Calculated properties

Boltzmann equation in r²SCAN+U, with La's mass set to 209 gives Ga1 La1 Mn1 O5 [#55] (temperature: 300, mass of: La, mass: 209.0) (remark: without scattering by spins) a mean lattice thermal conductivity at 300 K by the Boltzmann equation in r2SCAN+U, with one element's mass changed of 12.10 W/(m K), a lattice thermal conductivity in its best direction at 300 K by the Boltzmann equation in r2SCAN+U, with one element's mass changed of 12.37 W/(m K), a lattice thermal conductivity in its worst direction at 300 K by the Boltzmann equation in r2SCAN+U, with one element's mass changed of 11.70 W/(m K), a ratio of the best direction's lattice thermal conductivity to the worst's at 300 K by the Boltzmann equation in r2SCAN+U, with one element's mass changed of 1.06, a mean lattice thermal conductivity with one isotope of each element at 300 K by the Boltzmann equation in r2SCAN+U, with one element's mass changed of 12.19 W/(m K) and a lattice thermal conductivity along a at 300 K by the Boltzmann equation in r2SCAN+U, with one element's mass changed of 11.70 W/(m K).